Calculated properties

CsCr5Se8 in C2/m by r²SCAN shifted to the HSE06 gap → calculated onset energy in excess of the band gap Eg 0.32 eV, direct-transition absorption onset at α = 10 × 10⁴ cm⁻¹ 1.38 eV, optical absorption coefficient for vertical transitions at a wavelength of 589 nm 28 per μm, maximum theoretical PV efficiency for a 0.5-micrometer-thick absorber (direct absorption only) 21.7 %
HfZrTiAg in P4mm by r2SCAN → unscreened Drude plasma energy 2.88 eV, lowest principal unscreened plasma frequency 2.28 eV, lowest plasmon frequency 14.02 eV, −ε′/ε″ (633 nm) 0.39, fraction of incident sunlight absorbed by an opaque specimen 37 %, visible light transmittance of a 10 nm film 21 %
NaPb2LaBr8 in P2/m by r²SCAN+rVV10 → nearest-neighbour Pb–Br distance 2.93 Å, nearest-neighbour La–Br distance 2.94 Å, nearest-neighbour Na–Br distance 2.96 Å
CdZnO2 in R3m by r2SCAN → Eg (r2SCAN, no SOC) 0.37 eV
CsCuHgS2 in P2/c by r²SCAN+rVV10 → Cs-site Vzz 6.03 ×10²¹ V/m², Cs-site field-gradient asymmetry parameter 0.29, unsigned quadrupole coupling constant (QCC) of Cs 0.500 MHz, highest nuclear quadrupole resonance frequency of cesium 0.106 MHz, Cu-site Vzz -10.8 ×10²¹ V/m², Cu-site field-gradient asymmetry parameter 0.31
a-Al20.9Si9.9B7.2O62 by r²SCAN+rVV10 (remark: a learned potential made the glass) → mass density ρm 2.64 g/cm^3
BaSrSn6 in R-3m by r2SCAN → interband part of Im ε(ω) at a photon energy of 3 eV 11, interband part of Im ε(ω) at a photon energy of 5 eV 5.3
Mg3Si2As4 in C2/c by r²SCAN+SOC → valence-band spin-splitting energy 0.00 meV, valence-band spin-splitting coefficient α 0.00 eV Å, magnitude of the conduction-band spin splitting 0.00 meV, spin-splitting coefficient α for conduction electrons 0.00 eV Å